{"formula": "Pb2VOF6", "sg": "C2/c", "xc": "r2SCAN+U", "bulk-to-shear modulus ratio": 2.71, "longitudinal wave speed cL [km/s]": 3.40, "sound velocity vT (shear mode) [km/s]": 1.69, "mean acoustic wave velocity [km/s]": 1.90, "Debye temperature [K]": 231, "lower limit of lattice thermal conductivity [W/m-K]": 0.63}
{"formula": "Y3Mn2Fe7", "sg": "R-3m", "xc": "r2SCAN", "magnetic moment on the manganese atom [μB]": 3.50}
{"formula": "Hf2Zr2CN3", "sg": "R-3m", "xc": "r2SCAN, from the optical spectrum", "free-carrier plasma energy [eV]": 7.29}
{"formula": "Sr2CrMoO6 (20-1)", "sg": "C2/m", "case": "terminated by a half layer of Cr, with 2 O beneath", "xc": "r2SCAN+U", "theoretical band gap energy at the crystal face [eV]": 0.78}
{"formula": "CaPdIrO6", "sg": "P-31c", "case": "evaluated at temperature T = 600 K", "xc": "r2SCAN", "phonon frequency at which cumulative κ_lat reaches 50% of the total [cm-1]": 81, "phonon frequency at which cumulative κ_lat reaches 90% of the total [cm-1]": 159}
{"formula": "YAg3Al", "sg": "P21/m", "xc": "r2SCAN", "free-carrier plasma frequency [eV]": 4.01, "rms Fermi velocity ⟨v_F²⟩^(1/2) [×10⁵ m/s]": 5.63, "ρ0 × λ [×10⁻¹⁶ Ω m²]": 18.3, "minimum plasma frequency [eV]": 3.05, "largest intraband plasma frequency [eV]": 4.70, "product of resistivity and electron mean free path along the most favourable axis [×10⁻¹⁶ Ω m²]": 14.2}
{"formula": "LiBaAs (11-23)", "sg": "P-6m2", "xc": "r2SCAN+rVV10", "E_surf [J/m^2]": 0.75}
{"formula": "Li3ClI2", "sg": "Imm2", "case": "+0.75% (001) biaxial strain", "xc": "HSE06", "theoretical band gap [eV]": 5.21}
{"formula": "hexagonal nickel monoselenide", "xc": "HSE06", "optical permittivity ε_opt": 13.2, "refractive index (RI)": 3.64, "birefringence": 0.038, "reflectance in the transparent region below the gap": 0.324, "electronic polarisability [Å³ per formula unit]": 6.19}
{"formula": "HgGa2PbBr4", "sg": "C2/m", "xc": "r2SCAN", "Ga-site bond length averaged over the 8 nearest neighbours [angstrom]": 3.252}
{"formula": "Y2BC3", "sg": "Imm2", "xc": "vdW-DF-cx", "density of electronic states g(E) within roughly 0.4 eV on either side of the Fermi level [states/eV per atom]": 0.255}
{"formula": "Rb2Pu2SnSe6", "sg": "C2/m", "xc": "HSE06", "theoretical smallest valence-to-conduction band separation at the same k-point [eV]": 0.99}
{"formula": "AgIn2SbTe2", "sg": "I-4m2", "xc": "HSE06", "theoretical smallest valence-to-conduction band separation at the same k-point [eV]": 0.45}
{"formula": "La2CuRhO6", "sg": "R-3", "xc": "r2SCAN", "effective density of states for holes at T = 300 K [cm^-3]": 1.4e+20, "energy offset ΔE to the next same-spin valence band [eV]": 0.29, "energy separation between the spin-up and spin-down valence-band maxima [eV]": 0.25}
{"formula": "CrMn2Ni9", "sg": "P4/mmm", "xc": "r2SCAN+SOC", "spin-only saturation magnetization μ₀M_s [T]": 1.28}
{"formula": "Hf2TiInC", "sg": "P4/mmm", "xc": "HSE06", "theoretical band gap [eV]": 0.00}